First-principles data

r2SCAN run on CaCdH2O2F2 (Pm) finished: unit cell volume (8 atoms) = 94.50 Å³
SevenNet-l3i5 (machine-learned potential) run on rhombohedral MgPbSeTe (R3m, rhombohedral) finished: unit cell volume (hexagonal axes) = 340.5 Å³, number of atoms in the cell = 12
r2SCAN run on alpha-dysprosium(III) sulfide finished: unit cell volume = 429.0 Å³, number of atoms in the cell = 20, volume per atom = 21.45 Å³
r²SCAN+U run on KMo3O9 (C2/m) finished: unit cell volume (26 atoms) = 309.1 Å³
r2SCAN run on rhombohedral Ti2Nb2C3 (titanium niobium carbide) (R-3m, rhombohedral) finished: unit cell volume (hexagonal axes, Z = 3) = 249.9 Å³, volume per atom = 11.90 Å³
PET-OMAD-S (machine-learned potential) run on monoclinic Na2MgTiTe4 (sodium magnesium titanium telluride) (P2/m, monoclinic) finished: unit cell volume = 216.4 Å³, number of formula units Z = 1, volume per atom = 27.05 Å³
PBEsol run on rhombohedral Zn3Hg2Se3Te2 (R3m, rhombohedral) finished: unit cell volume (hexagonal axes) = 814.3 Å³, number of formula units Z = 3, volume per atom = 27.14 Å³
r²SCAN+rVV10 run on K3LiU3S8 (R-3m) finished: unit cell volume (hexagonal axes, 45 atoms) = 1214 Å³
r2SCAN run on tetragonal NaSnSi (sodium tin silicide) (P4/nmm, tetragonal) finished: unit cell volume = 158.9 Å³, number of atoms in the cell = 6
SCAN+rVV10 run on rhombohedral SnBi2Te4 (tin bismuth telluride) (R-3m, rhombohedral) finished: unit cell volume (hexagonal axes, 21 atoms) = 703.7 Å³
r2SCAN run on trigonal CuCdScO3 (copper cadmium scandium oxide) (P3m1, trigonal) finished: unit cell volume (Z = 1) = 70.75 Å³, volume per atom = 11.79 Å³
MS-PBEl run on tetragonal CuPdSbO (P4/nmm, tetragonal) finished: unit cell volume = 146.6 Å³, number of atoms in the cell = 8